Simulation summary

When cinnabar-type mercury selenide (P3₂21, No. 154) is calculated with r2SCAN+rVV10, the magnetic moment per atom is 0.00 Bohr magnetons per atom.
When lead copper scandium sulfide (PbCuScS₃) (Cmcm, No. 63) is calculated with r2SCAN, the magnetic moment per atom is 0.00 Bohr magnetons per atom.
We ran r2SCAN on Zr2PdH2 (I4/mmm) and found that its magnetic moment per atom is 0.00 Bohr magnetons per atom.
We ran r2SCAN on Co (P63/mmc) and found that its magnetic moment per atom is 1.82 Bohr magnetons per atom. Experimentally, Co (fcc, Fm-3m) has a saturation moment per atom of 1.7 μB (bulk phase value).
When the Ca-Mg-Tl compound Ca₄MgTl₅ (P4/mmm, No. 123) is calculated with r2SCAN, the magnetic moment per atom is 0.00 Bohr magnetons per atom.
When C₂MoNSc₂ (P6₃/mmc, No. 194) is calculated with PBEsol, the magnetic moment per atom is 0.00 Bohr magnetons per atom.
We ran HSE06 on indium gallium oxide (InGaO₃) (R3̄, No. 148) and found that its magnetic moment per atom is 0.00 Bohr magnetons per atom.
We ran r2SCAN+rVV10 on nickel monophosphide (Pbca, No. 61) and found that its magnetic moment per atom is 0.00 Bohr magnetons per atom.
We ran r2SCAN+U on nickel cobalt fluoride (NiCoF₆) (P1̄, No. 2) and found that its magnetic moment per atom is 0.12 Bohr magnetons per atom.
We ran r2SCAN on lithium dititanate (C2/m, No. 12) and found that its magnetic moment per atom is 0.00 Bohr magnetons per atom.
When As₄ClCsO₆ (R3m, No. 160) is calculated with r2SCAN+rVV10, the magnetic moment per atom is 0.00 Bohr magnetons per atom.
We ran PBE on VAu4 (I4/m) and found that its magnetic moment per atom is 0.00 Bohr magnetons per atom. In the lab, it shows a saturation moment per atom of 0.2 μB (approximate, one of several experimental values).